Task: estimate the r²SCAN result for Ca2Mg5Si8O22F2 in C2/m.
Answer: Pugh's ratio B/G 1.45, longitudinal speed of sound 7.48 km/s, transverse sound velocity 4.48 km/s, average sound speed v_avg 4.96 km/s, Debye temperature 653 K and minimum phonon thermal conductivity 1.8 W m⁻¹ K⁻¹

Task: estimate the HSE06+SOC result for electron transport in Ta₂NiSe₇ in C2/m.
Answer: thermopower at 900 K for a doping level of 1e+18 cm⁻³ -2 μV/K, thermopower at 900 K for a doping level of 1e+19 cm⁻³ -3 μV/K, thermopower at 900 K for a doping level of 1e+20 cm⁻³ -11 μV/K and thermopower at 900 K for a doping level of 1e+21 cm⁻³ -41 μV/K

Q: What does PBEsol give for a thin film exposing the (110) face of Cs₂NaScH₆ (≈9 Å thick, H → I substitution at the outermost H sites)?
A: The separation of the outermost nuclei along the surface normal is 11.15 Å and the nearest-neighbor distance between a substituted site and the rest of the film is 2.807 Å.

Q: What does HSE06 give for Y2ZrCo2 in Immm (remark: doubtful: it includes the strain energy of another functional's geometry)?
A: The ΔH_f is 0.07 eV atom⁻¹.

Q: What does PET-OMAD-S (machine-learned potential) give for GeS in F-43m (remark: doubtful: it includes the strain energy of another functional's geometry)?
A: The ΔH_f is 0.05 eV atom⁻¹.
In experiments on GeS (Pnma), the formation enthalpy is -69 kJ/mol (298 K).

Task: estimate the r²SCAN result for Co₂Ga₂Sn in P-3m1 (remark: The state that began with all its spins parallel has lost its moments, and lies 4.9 meV per spin above this order in r2SCAN, which is far less than parallel spins do in the model. So its spins don't follow the model, and none of these values can be relied on).
Answer: molecular-field ordering temperature 132 K, magnon bandwidth W 252 meV and maximum magnon velocity 63 km/s

Task: estimate the r²SCAN+rVV10, against HSE06's band edges result for Ag on Cd's site in Mg2CdBeS4 in Pmn21.
Answer: acceptor energy level E_A measured from the top of the valence band 1.44 eV, deepest defect level measured from the nearest band edge 1.44 eV, photon energy at the acceptor emission maximum 2.15 eV and classical capture barrier height in the configuration coordinate diagram 3.19 eV

Q: What does r²SCAN give for ZrPtCu in I4mm?
A: The Zr 4d PDOS at E_F (states/eV/Zr atom) is 0.60, the Pt 5d PDOS at E_F (states/eV/Pt atom) is 0.16 and the Cu 3d PDOS at E_F (states/eV/Cu atom) is 0.037.